Computed values

- LaRhIrO$_{6}$ [P$\bar{3}$1c, trigonal]: HSE06 hybrid DFT computed E$_{g}$^dir 1.20 eV
- Gd$_{4}$Zr$_{3}$O$_{12}$ [P$\bar{1}$, triclinic]: r2SCAN meta-GGA B/G 2.14, longitudinal wave velocity 6.21 km s⁻¹, v$_{t}$ 3.33 km s⁻¹, mean sound velocity v$_{m}$ 3.72 km s⁻¹, T$_{Debye}$ 463 K, lower limit of lattice thermal conductivity 1.3 W m-1 K-1
- BAsO$_{3}$ [P$\bar{1}$, triclinic]: r2SCAN+rVV10 conduction-band density-of-states effective mass 2.7 m0, conduction-band effective DOS at 300 K 1.1e+20 cm^-3, spacing of the two lowest CBs 0.55 eV, hole effective mass m$_{h}$* 2.1 m0, hole density-of-states effective mass 5.0 m0, effective density of states in the valence band at 300 K 2.8e+20 cm^-3
- Sc$_{2}$TiIr$_{3}$ [P4/mmm, tetragonal]: r2SCAN meta-GGA real part of the dielectric constant at a wavelength of 633 nm -1.7, imaginary part of the dielectric function at 633 nm 21
- Fe$_{2}$Mo$_{3}$O$_{12}$ [P$\bar{1}$, triclinic]: r2SCAN+U nearest-neighbour bond length d(Mo–O) 1.67 Å, nearest-neighbour bond length d(Fe–O) 1.93 Å
- BaSb2Se4 [P21/c], Se vacancy, site 4e at 0.23 0.16 0.57, in the growth that favours it most: r2SCAN+rVV10 with HSE06 band edges (remark: further charges may be stable) defect formation energy at the valence band maximum (q = +2) -0.31 eV, defect formation energy at the valence band maximum (q = +1) 0.28 eV, defect formation energy at the valence band maximum (q = 0) 0.93 eV
- LaAuAs [P3m1, trigonal], neutral antisite arsenic on the gold sublattice (As$_\text{Au}$), 27-atom cell, from the pure elements: HSE06 hybrid DFT (remark: doubtful: it includes the strain energy of another functional's geometry) formation energy 0.0 eV
- Cs$_{3}$SrGe$_{2}$Cl$_{9}$ [P$\bar{3}$m1, trigonal]: r2SCAN+rVV10 energy separation between the two highest valence bands 2.05 eV